First-principles data

Task: estimate the Boltzmann equation in r²SCAN+U result for CuCsO (space group I4/mmm, no. 139) (temperature: 300).
Answer: mean phonon thermal conductivity κph at room temperature calculated using r2SCAN with a Hubbard U correction 1.23 W/mK, lowest directional κL at room temperature (r2SCAN+U, phonon BTE) 1.18 W/mK, lattice thermal conductivity anisotropy κ_max/κ_min at room temperature (r2SCAN+U, BTE) 1.12, mean fractional linewidth ⟨Γ/ω⟩ at room temperature from the r2SCAN+U phonon Boltzmann equation 4.30 % and off-diagonal share of the phonon thermal conductivity at room temperature in an r2SCAN+U BTE calculation 12.00 %